Crystal, Symmetry, System, Functional, Remark, Enthalpy of formation [eV per atom]
monoclinic Pb1 Se1 Sn1 Te1, "P2_1/m, no. 11", -, DFT (LDA), doubtful: it includes the strain energy of another functional's geometry, -0.37
cubic Au1 Zn2 Zr1, "Fm-3m, no. 225", -, DFT-PBEsol, -, -0.34
tetragonal Cd4 S2 Se1 Te1, "I-42m, no. 121", -, vdW-DF-C09, -, -0.55
monoclinic Bi3 Ga1 Te6, "Cm, no. 8", -, r2SCAN+rVV10, -, -0.27
monoclinic S1 Se2 Ta7, "C2/m, no. 12", -, r2SCAN+rVV10, -, -0.50
ZrZnAl2, P4/mmm, no spin, DFT-r2SCAN, -, -0.52
BaAuGaSn2, I4mm, -, DFT-HSE06, -, -0.57
rhombohedral Al1 As1 In4 P4, "R3m, no. 160", -, PET-OMAD-S+D3(BJ) (machine-learned potential), -, -0.20